First-principles data

compound  space group  functional  result
Cu2CaS2  P-3m1  r2SCAN+rVV10  unit cell volume (5 atoms) 84.20 Å³; volume per atom 16.84 Å³
rock-salt ZrB  Fm-3m  r2SCAN meta-GGA  volume of the conventional unit cell 118.5 Å³; number of formula units Z 4
CaZnRuSi2  I-4m2  DFT (PBEsol)  unit cell volume (10 atoms) 165.1 Å³; volume per atom 16.51 Å³
Ni4TmB  P6/mmm  DFT (PBE)  conventional cell volume (12 atoms) 147.1 Å³